Computed values

Task: estimate the DFT-HSE06 result for Ba2PuO2(PO4)2 in C2/m.
Answer: theoretical least direct gap 3.12 eV

Task: estimate the DFT-r2SCAN result for AlZnLiS3 in Cc.
Answer: theoretical least direct gap 4.08 eV